DFT results

| Formula | Symmetry | Functional | Result |
|---|---|---|---|
| ZnGa2Al | P4/mmm | DFT (r2SCAN) | CIE L* 97; colour parameter a* -1; b* coordinate in CIELAB colour space 0.00; metric chroma C*_ab 1 |
| Ta4BP | P4/mcc | DFT (r2SCAN) | bulk modulus B 248 GPa |
| La2Pd2Pt | Immm | DFT (r2SCAN) | modulus of rigidity (G) 23.3 GPa; Young's modulus 64.4 GPa; Poisson coefficient 0.38; density ρ 9.91 g/cm³; bulk modulus under hydrostatic loading 89.2 GPa; universal anisotropy factor A_U 1.4 |
| Na2CoSe2 | Ibam | DFT (r2SCAN) | magnetic transition temperature (MFA) 440 K; θ_CW -456 K; spin-wave bandwidth 84 meV; spin-wave velocity along the fastest direction 39 km s⁻¹ |